First-principles data

PBE0 predicts that Ba2ZrS4 (space group I4/mmm) has a cell volume V of 389.2 Å³ and a number of formula units Z of 2.

HSE06 predicts that BaPdZn3 (space group Pm-3m) has a cell volume V (Z = 1) of 119.6 Å³.

r²SCAN gives Zn2Ga8Al3 (space group Cmmm) a cell volume V (Z = 2) of 469.3 Å³ and a volume per atom of 18.05 Å³.

GGA-PBEsol predicts that ZnPb₃S₃Se (space group R3m) has a cell volume V (hexagonal axes) of 566.4 Å³ and a number of formula units Z of 3.

r²SCAN+rVV10 gives HfZr₂S₂Se₄ (space group P3m1) a cell volume V (9 atoms) of 220.9 Å³ and a volume per atom of 24.55 Å³.

r²SCAN+rVV10 predicts that AlBi₃S₆ (space group P2₁/m) has a cell volume V (20 atoms) of 507.2 Å³.

r²SCAN predicts that Cu₂PrSi₂ (space group I4/mmm) has a cell volume V (Z = 2) of 166.0 Å³.

GFN1-xTB (tight binding) predicts that luzonite-type In₀.₂₅Ga₀.₇₅As has a cell volume V of 194.7 Å³ and a number of atoms in the cell of 8.